Simulation summary

| Compound | Symmetry | System | Functional | Energy relative to the unstrained cell [meV/atom] | Mean in-plane stress, positive in tension [GPa] |
|---|---|---|---|---|---|
| trigonal HgCdMgSe3 | P3m1 | +1.6% equibiaxial strain in (11-20) | GGA-PBEsol | 3.149 | 1.195 |
| cubic W3Ta | Pm-3n | -2% equibiaxial strain in (110) | EAM (force field) | 20.15 | -9.795 |
| trigonal InTlN2 | P3m1 | ε_biax = +2% in the (10-10) plane, all other strains zero | GGA-PBEsol | 9.780 | 5.035 |
| zincblende ZnS | - | -1% equibiaxial strain in (001) | Stillinger-Weber (force field) | 1.163 | -0.985 |